compound, space group, method, result
rhombohedral Ag7In6, R-3m, r2SCAN+D4, "unit cell volume (hexagonal axes, 39 atoms) 793.6 Å³"
hexagonal Sr2Sn3O8, P6_3mc, r2SCAN meta-GGA, unit cell volume 403.3 Å³; number of formula units Z 2
hexagonal FeCo, P6_3/mmc, DFT (PBE), unit cell volume 45.44 Å³; number of atoms in the cell 4
rhombohedral CsLiNb2O6, R32, DFT (PBEsol), unit cell volume (hexagonal axes) 389.5 Å³; number of formula units Z 3; volume per atom 12.98 Å³